| Crystal | Symmetry | Case | Theory | Remark | Result | measured |
|---|---|---|---|---|---|---|
| rutile SnO2 | P42/mnm, No. 136 | at 3 GPa | PBEsol | - | effective mass of electrons 0.18 m₀ | SnO2 (P42/mnm) at ambient pressure: electron mass 0.3 m_e (density-of-states) |
| tetragonal C3Si5 | P-4m2, No. 115 | - | PBEsol | without LO-TO splitting | maximum zone-center phonon frequency (no LO-TO splitting) 773 cm-1 | - |
| ScAlN2 | P4/mmm | +3.6% uniaxial strain along [110], other dimensions held | PBEsol | - | computed band gap 0.64 eV | - |
| VCO3 | R-3c | - | r²SCAN+U | - | mass density 3.76 g/cc | - |